Computed values

## Pd$_{5}$Si$_{2}$ (C2/c, monoclinic)
r²SCAN results
E above hull: 40 meV/atom
cohesion energy: 4.86 eV per atom
electronic density of states at the Fermi level N(E$_{F}$): 0.31 per eV per atom
unenhanced Sommerfeld coefficient γ: 5.04 mJ/(mol K²)
density: 9.49 g/cm^3

## CoPdAl2 (P4/mmm)
r²SCAN results
E above hull: 15 meV/atom
cohesion energy: 4.72 eV per atom
electronic density of states at the Fermi level N(E$_{F}$): 0.26 per eV per atom
unenhanced Sommerfeld coefficient γ: 2.48 mJ/(mol K²)
density: 7.08 g/cm^3

## Eu$_{3}$Ge$_{5}$ (Cmcm, orthorhombic)
r²SCAN results
E above hull: 0.0 meV/atom
cohesion energy: 3.91 eV per atom
electronic density of states at the Fermi level N(E$_{F}$): 0.53 per eV per atom
unenhanced Sommerfeld coefficient γ: 10.00 mJ/(mol K²)
density: 7.30 g/cm^3

## ScZr$_{3}$Zn$_{8}$ (R3m, rhombohedral)
r²SCAN results
E above hull: 15 meV/atom
cohesion energy: 3.11 eV per atom
electronic density of states at the Fermi level N(E$_{F}$): 0.35 per eV per atom
unenhanced Sommerfeld coefficient γ: 9.8 mJ/(mol K²)
density: 7.03 g/cm^3

## Hf$_{2}$BSb (P6$_{3}$/mmc, hexagonal)
r²SCAN results
E above hull: 69 meV/atom
cohesion energy: 6.07 eV per atom
electronic density of states at the Fermi level N(E$_{F}$): 0.46 per eV per atom
unenhanced Sommerfeld coefficient γ: 4.32 mJ/(mol K²)
density: 11.03 g/cm^3
formation energy E$_{f}$ calculated with spin–orbit coupling (SOC): -0.710 eV per atom

## Ca$_{5}$Rh$_{2}$Sb (I4/mcm, tetragonal)
r²SCAN results
E above hull: 0.0 meV/atom
cohesion energy: 3.62 eV per atom
electronic density of states at the Fermi level N(E$_{F}$): 0.44 per eV per atom
unenhanced Sommerfeld coefficient γ: 8.24 mJ/(mol K²)
density: 4.07 g/cm^3
formation energy E$_{f}$ calculated with spin–orbit coupling (SOC): -0.635 eV per atom

## BaPtCuSb$_{2}$ (P4/nmm, tetragonal)
r²SCAN results
E above hull: 4 meV/atom
cohesion energy: 4.09 eV per atom
electronic density of states at the Fermi level N(E$_{F}$): 0.33 per eV per atom
unenhanced Sommerfeld coefficient γ: 3.90 mJ/(mol K²)
density: 8.81 g/cm^3
formation energy E$_{f}$ calculated with spin–orbit coupling (SOC): -0.740 eV per atom

## FeNi$_{2}$ (Cmcm, orthorhombic)
r²SCAN results
E above hull: 21 meV/atom
cohesion energy: 4.76 eV per atom
electronic density of states at the Fermi level N(E$_{F}$): 0.60 per eV per atom
unenhanced Sommerfeld coefficient γ: 4.26 mJ/(mol K²)
density: 8.73 g/cm^3
measured: FeNi2 (awaruite, Pm-3m): density 8.1 g/cm³ (natural mineral, specific gravity, minor Co, S and SiO2)